monoclinic KLi2(OH)3 in P2_1/m was studied in r²SCAN+rVV10, where its elastic stiffness C44 equals 13.9 GPa, its elastic stiffness C55 equals 23.7 GPa, its elastic stiffness C66 equals 19.3 GPa, its elastic stiffness C15 equals 9.0 GPa, its elastic stiffness C25 equals -0.8 GPa and its elastic stiffness C35 equals 3.5 GPa.
monoclinic ScSbO3 in C2/c was studied in r²SCAN, where its elastic stiffness C46 equals -0.6 GPa.
Within r²SCAN, orthorhombic Na3AlP2 in Ibam is found to have an elastic stiffness C44 of 14.1 GPa, an elastic stiffness C55 of 23.3 GPa and an elastic stiffness C66 of 26.0 GPa.
Within r²SCAN, cubic MnCoNiGe in F-43m is found to have an elastic stiffness C11 of 244 GPa, an elastic stiffness C12 of 142 GPa and an elastic stiffness C44 of 119 GPa.
hexagonal Ta2BP in P6_3/mmc was studied in r²SCAN, where its elastic stiffness C11 equals 385 GPa, its elastic stiffness C12 equals 125 GPa, its elastic stiffness C13 equals 160 GPa, its elastic stiffness C33 equals 444 GPa and its elastic stiffness C44 equals 224 GPa.
monoclinic RhPd3Sn4 in Pm was studied in r²SCAN, where its elastic stiffness C44 equals 53.3 GPa, its elastic stiffness C55 equals 75.3 GPa, its elastic stiffness C66 equals 83.9 GPa, its elastic stiffness C15 equals 0.5 GPa, its elastic stiffness C25 equals -2.3 GPa and its elastic stiffness C35 equals 1.6 GPa.
BaFe2(PO4)2 in P1 was studied in r²SCAN+U, where its elastic stiffness C11 equals 181 GPa, its elastic stiffness C12 equals 72.2 GPa, its elastic stiffness C13 equals 43.9 GPa, its elastic stiffness C22 equals 192 GPa, its elastic stiffness C23 equals 44.4 GPa and its elastic stiffness C33 equals 73.1 GPa.
tetragonal Ba2Cu2SeSF2 in P4mm was studied in r²SCAN, where its elastic stiffness C11 equals 112 GPa, its elastic stiffness C12 equals 32.4 GPa, its elastic stiffness C13 equals 49.1 GPa, its elastic stiffness C33 equals 85.1 GPa, its elastic stiffness C44 equals 32.2 GPa and its elastic stiffness C66 equals 20.5 GPa.
orthorhombic Cs3IO5 in Cmcm was studied in r²SCAN, where its elastic stiffness C44 equals 11.7 GPa, its elastic stiffness C55 equals 18.8 GPa and its elastic stiffness C66 equals 15.7 GPa.
rhombohedral MnHf3Se6 in R-3 was studied in r²SCAN, where its elastic stiffness C11 equals 125 GPa, its elastic stiffness C12 equals 28.7 GPa, its elastic stiffness C13 equals 29.4 GPa, its elastic stiffness C33 equals 77.0 GPa, its elastic stiffness C44 equals 31.8 GPa and its elastic stiffness C14 equals 0.0 GPa.
Within r²SCAN+U, ZnCrSF5 in P1 is found to have an elastic stiffness C24 of 2.4 GPa, an elastic stiffness C25 of 7.8 GPa, an elastic stiffness C26 of -2.2 GPa, an elastic stiffness C34 of 14.3 GPa, an elastic stiffness C35 of 13.1 GPa and an elastic stiffness C36 of 4.2 GPa.
Within r²SCAN, monoclinic dicobalt phosphide in Pm is found to have an elastic stiffness C46 of -2.8 GPa.
Within r²SCAN, ScIrSi in Pnma is found to have an elastic stiffness C11 of 272 GPa, an elastic stiffness C12 of 89.2 GPa, an elastic stiffness C13 of 139 GPa, an elastic stiffness C22 of 306 GPa, an elastic stiffness C23 of 154 GPa and an elastic stiffness C33 of 299 GPa.
Within r²SCAN+rVV10, monoclinic C14H11NO3 in P2_1 is found to have an elastic stiffness C46 of -0.9 GPa.
orthorhombic SrNi in Cmcm was studied in r²SCAN, where its elastic stiffness C11 equals 68.4 GPa, its elastic stiffness C12 equals 29.2 GPa, its elastic stiffness C13 equals 18.0 GPa, its elastic stiffness C22 equals 31.0 GPa, its elastic stiffness C23 equals 25.6 GPa and its elastic stiffness C33 equals 87.0 GPa.
rhombohedral CaMn(CO3)2 in R-3 was studied in r²SCAN+U, where its elastic stiffness C15 equals -8.8 GPa.
tetragonal Sr3YIn4 in P4/mmm was studied in r²SCAN, where its elastic stiffness C11 equals 47.8 GPa, its elastic stiffness C12 equals 30.6 GPa, its elastic stiffness C13 equals 30.8 GPa, its elastic stiffness C33 equals 47.0 GPa, its elastic stiffness C44 equals 34.4 GPa and its elastic stiffness C66 equals 36.5 GPa.
GeSe in Pmmn was studied in r²SCAN, where its elastic stiffness C44 equals 4.6 GPa, its elastic stiffness C55 equals 34.3 GPa and its elastic stiffness C66 equals 26.4 GPa.
orthorhombic SrCr2O4 in Pmmn was studied in r²SCAN+U, where its elastic stiffness C44 equals 48.7 GPa, its elastic stiffness C55 equals 91.6 GPa and its elastic stiffness C66 equals 26.2 GPa.
Within r²SCAN, monoclinic Pd6AgZn in C2/m is found to have an elastic stiffness C44 of 69.8 GPa, an elastic stiffness C55 of 43.3 GPa, an elastic stiffness C66 of 69.3 GPa, an elastic stiffness C15 of -18.6 GPa, an elastic stiffness C25 of -5.2 GPa and an elastic stiffness C35 of 21.4 GPa.
monoclinic Y4ZnPSe2 in P2/m was studied in r²SCAN, where its elastic stiffness C11 equals 118 GPa, its elastic stiffness C12 equals 40.3 GPa, its elastic stiffness C13 equals 57.8 GPa, its elastic stiffness C22 equals 135 GPa, its elastic stiffness C23 equals 54.8 GPa and its elastic stiffness C33 equals 112 GPa.
rhombohedral Sr3PdPt6B2 in R-3m was studied in r²SCAN, where its elastic stiffness C11 equals 238 GPa, its elastic stiffness C12 equals 91.6 GPa, its elastic stiffness C13 equals 76.1 GPa, its elastic stiffness C33 equals 222 GPa, its elastic stiffness C44 equals 44.2 GPa and its elastic stiffness C14 equals 6.6 GPa.
Within r²SCAN, trigonal YAu2ZnGa2 in P-3m1 is found to have an elastic stiffness C11 of 172 GPa, an elastic stiffness C12 of 110 GPa, an elastic stiffness C13 of 66.6 GPa, an elastic stiffness C33 of 118 GPa, an elastic stiffness C44 of 10.7 GPa and an elastic stiffness C14 of 4.2 GPa.
MgPdZn3 in P21/m was studied in r²SCAN, where its elastic stiffness C44 equals 30.9 GPa, its elastic stiffness C55 equals 37.1 GPa, its elastic stiffness C66 equals 42.3 GPa, its elastic stiffness C15 equals -1.3 GPa, its elastic stiffness C25 equals -10.3 GPa and its elastic stiffness C35 equals 13.4 GPa.